HSEsol gives SbAs3O9 (P2_1/c, No. 14) a unit cell volume of 891.8 Å³ and a number of formula units Z of 4.
GGA-PBEsol gives LaNi2Sn2 (I4/mmm, No. 139) a unit cell volume of 202.7 Å³ and a number of formula units Z of 2.
GFN1-xTB (tight binding) gives Ga5Al3P8 (P3m1, No. 156) a unit cell volume of 353.4 Å³ and a number of formula units Z of 1.
GGA-PBE predicts that Ga2AlInO6 (R3, No. 146) has a unit cell volume (hexagonal axes) of 312.8 Å³ and a number of formula units Z of 3.